First-principles data

When PdAu3Zn4 (P4/mmm) is calculated with GGA-PBEsol, the unit cell volume is 119.4 Å³ and the number of formula units Z is 1.

When Ta2CTe2 (R-3m) is calculated with rev-vdW-DF2, the unit cell volume (hexagonal axes) is 291.3 Å³, the number of atoms in the cell is 15 and the volume per atom is 19.42 Å³.

When rock-salt SiC is calculated with r²SCAN, the unit cell volume is 65.35 Å³ and the number of atoms in the cell is 8.

We ran HSE06+D3 on CuAuInAlTe4 (I-4, #82) and found that its unit cell volume is 460.2 Å³ and its number of atoms in the cell is 16.

We ran SOGGA on CaYCu2Sn2 (P-3m1) and found that its unit cell volume is 128.6 Å³ and its number of atoms in the cell is 6.

We ran r²SCAN on BaPb6Sn2 (P4/mmm, #123) and found that its unit cell volume is 299.2 Å³, its number of formula units Z is 1 and its volume per atom is 33.25 Å³.

We ran PET-OMAD-S (machine-learned potential) on Cs4Ca2Cl4I3Br (Amm2, #38) and found that its unit cell volume is 1080 Å³ and its number of formula units Z is 2.

We ran MS2 on A15 Cr3Ga (Pm-3n, #223) and found that its unit cell volume is 96.40 Å³, its number of formula units Z is 2 and its volume per atom is 12.05 Å³.

We ran GGA-PBE on stannite Cu2ZnSnS4 and found that its unit cell volume is 327.5 Å³ and its number of formula units Z is 2.

When ZrSi2C3 (I-4m2, #119) is calculated with PET-OMat-S (machine-learned potential), the unit cell volume is 148.6 Å³ and the number of atoms in the cell is 12.

We ran HSEsol on Ta2Mo2O11 (P-1, #2) and found that its unit cell volume is 405.3 Å³ and its number of atoms in the cell is 30.

We ran MACE-MPA-0 (machine-learned potential) on Pb2Sn2Se3Te (Pmmm, #47) and found that its unit cell volume is 242.4 Å³, its number of formula units Z is 1 and its volume per atom is 30.30 Å³.

We ran r²SCAN on Nb4VZn (Amm2, #38) and found that its unit cell volume (Z = 2) is 198.9 Å³.

When Cr2GeB (P63/mmc) is calculated with r²SCAN, the unit cell volume (8 atoms) is 92.96 Å³.

When AlGaP2 (P-4m2, #115) is calculated with GGA-PBE, the unit cell volume is 83.49 Å³ and the number of formula units Z is 1.

When Sc4AlGaN6 (C2/m, #12) is calculated with SevenNet-l3i5 (machine-learned potential), the unit cell volume (24 atoms) is 260.9 Å³.

We ran r2SCAN50 on ordered Mg0.25Hg0.75Te (P-43m, #215) and found that its unit cell volume (8 atoms) is 269.7 Å³.

We ran r2SCAN+rVV10 on VS2 (Fmm2, #42) and found that its unit cell volume (12 atoms) is 214.8 Å³ and its volume per atom is 17.90 Å³.

When MgPdNiIn (F-43m, #216) is calculated with HSEsol, the unit cell volume is 242.3 Å³, the number of atoms in the cell is 16 and the volume per atom is 15.14 Å³.

When Zr3Au (P4/mmm, #123) is calculated with OFR2, the unit cell volume is 84.38 Å³ and the number of atoms in the cell is 4.

We ran PET-OMat-S (machine-learned potential) on SrCa8Pd6 (R-3) and found that its unit cell volume (hexagonal axes) is 1228 Å³ and its number of formula units Z is 3.

When Li2B2Se5 (Cmcm) is calculated with HSE06+D3, the unit cell volume (Z = 4) is 765.4 Å³.

We ran PET-OMat-S (machine-learned potential) on Ga (Im-3m) and found that its unit cell volume is 38.66 Å³, its number of atoms in the cell is 2 and its volume per atom is 19.33 Å³.

We ran PET-OMAD-S (machine-learned potential) on Ti6TaNbSi8 (Cmmm, #65) and found that its unit cell volume is 465.7 Å³ and its number of formula units Z is 2.